formula  symmetry  method  result
face-centered cubic platinum  -  MACE-MPA-0 (machine-learned potential)  unit cell volume 62.88 Å³; number of atoms in the cell 4; volume per atom 15.72 Å³
tetragonal Sr₂Cu₂CdO₂Se₂  I4/mmm  r²SCAN  unit cell volume 327.2 Å³; number of atoms in the cell 18; volume per atom 18.18 Å³
hexagonal intermetallic Pa₃HfCu₂Au₆  P6/mmm  r²SCAN  unit cell volume (Z = 1) 234.1 Å³
rhombohedral intermetallic Ti₄Ru  R3̄m  SCAN  unit cell volume (hexagonal axes) 236.0 Å³; number of atoms in the cell 15
Ba2Ag3Se2S2  I4/mmm  GGA-PBEsol  unit cell volume (Z = 2) 431.4 Å³
rhombohedral Ga₅P₂As₂Sb  R3m  GFN1-xTB (tight binding)  unit cell volume (hexagonal axes) 729.1 Å³; number of formula units Z 3
Mo3O3Cl11  Cm  r²SCAN  unit cell volume (Z = 2) 926.2 Å³
Ni5AgCu4In2  Cm  r²SCAN  unit cell volume 308.7 Å³; number of formula units Z 2